Computed values

CdGaPSe (#160) by r2SCAN meta-GGA → bulk modulus 66 GPa